Simulation summary

compound	space group	method	remark	result
TaCu2Al5	#139	MACE-MPA-0 (machine-learned potential)	-	conventional cell volume (Z = 2) 230.8 Å³
ZrAuCd2	#123	optB88-vdW	-	cell volume (Z = 1) 82.22 Å³
MgSn5	#189	SevenNet-0 (machine-learned potential)	-	unit cell volume 161.8 Å³; number of formula units Z 1
Ru7Pt	Fmm2	PET-OMat-S (machine-learned potential)	-	unit-cell volume 446.7 Å³; number of atoms in the cell 32
Sc4O	#64	PBEsol	-	unit cell volume 371.9 Å³; number of formula units Z 4; volume per atom 18.59 Å³
MnCo3Ni4Si4	#194	r2SCAN	-	unit-cell volume 257.8 Å³; number of formula units Z 2
Zr3GeN	#63	PET-OMAD-S (machine-learned potential)	-	conventional cell volume 328.4 Å³; number of formula units Z 4
Ti2TaCu3	Pmmm	HSE12s	doubtful: it relaxed to a cell whose proportions differ from the given one's by over 8%	cell volume 87.77 Å³; number of formula units Z 1
Ir2Te3	Pbcn	r2SCAN	-	unit cell volume (20 atoms) 449.8 Å³
Cr	Im-3m	rev-vdW-DF2	doubtful	volume of the conventional unit cell (2 atoms) 22.44 Å³
Sc2Al3InN6	P1	MACE-MPA-0 (machine-learned potential)	-	cell volume 151.1 Å³; number of atoms in the cell 12
Rb2SnCl4Br2	#139	PET-MAD-S 1.6+D3(BJ) (machine-learned potential)	-	unit cell volume 537.2 Å³; number of formula units Z 2
CsLi3Te2	#12	r2SCAN	-	unit cell volume 733.4 Å³; number of formula units Z 4
Hf2MoNbN4	I-4m2	PBE	-	cell volume V 178.3 Å³; number of formula units Z 2
InB3SbAs3	#6	MACE-MPA-0 (machine-learned potential)	-	conventional cell volume (Z = 1) 146.8 Å³
Ag4TiTe4	#121	PET-OMAD-S+D3(BJ) (machine-learned potential)	-	volume of the conventional unit cell (18 atoms) 485.3 Å³
Heusler LiIrGa2	-	PBEsol	-	unit cell volume 217.8 Å³; number of formula units Z 4; volume per atom 13.61 Å³
CaAgSb	Pnma	r²SCAN+rVV10	-	volume of the conventional unit cell 294.6 Å³; number of atoms in the cell 12
LiTl2CuS2	P-4m2	r2SCAN	-	unit cell volume 129.6 Å³; number of atoms in the cell 6; volume per atom 21.60 Å³
VNbN2	#187	AM05	-	volume of the conventional unit cell 38.08 Å³; number of formula units Z 1
LiZn2BO4	#31	r2SCAN	-	conventional cell volume 151.8 Å³; number of formula units Z 2
MoTa4NbC6	P3m1	rSCAN	-	cell volume (12 atoms) 131.8 Å³
Ba2InNbO6	#123	PBE	-	unit-cell volume (10 atoms) 148.2 Å³
La6TeO12	R-3	r2SCAN	-	unit-cell volume (hexagonal axes, 57 atoms) 921.7 Å³